Calculated properties

GGA-PBE run on V3GeTe5Se (space group Fmm2) finished: unit cell volume (80 atoms) = 1675 Å³, volume per atom = 20.93 Å³
r²SCAN run on SiO2 (space group C2) finished: unit cell volume = 1850 Å³, number of formula units Z = 40
PET-OMat-S (machine-learned potential) run on MgAgScTe3 (space group Cm) finished: unit cell volume (12 atoms) = 415.9 Å³
PET-MAD-S 1.6 (machine-learned potential) run on ZnCaLiF6 (space group P312) finished: unit cell volume = 110.1 Å³, number of atoms in the cell = 9
MACE-MPA-0 (machine-learned potential) run on ZnMgO2 (space group Cm) finished: unit cell volume = 196.4 Å³, number of formula units Z = 4
HSE run on FeMn2LiO4 (space group Pmn2_1) finished: unit cell volume (16 atoms) = 194.2 Å³
PET-OMat-S (machine-learned potential) run on MgKAs (space group P6_3mc) finished: unit cell volume (Z = 2) = 201.5 Å³
r²SCAN run on FeB-type TiSi (space group Pnma) finished: unit cell volume = 118.1 Å³, number of atoms in the cell = 8
r²SCAN+rVV10 run on InHg2LiS4 (space group I-4) finished: unit cell volume (Z = 2) = 381.8 Å³
SevenNet-0 (machine-learned potential) run on ordered Cd0.25Zn0.75O (space group P-43m) finished: unit cell volume = 107.8 Å³, number of atoms in the cell = 8
LDA run on SnGeSe2 (space group Pmn2_1) finished: unit cell volume = 189.2 Å³, number of formula units Z = 2
GGA-PBEsol run on LiNaRb2Te2 (space group P-4m2) finished: unit cell volume (6 atoms) = 204.9 Å³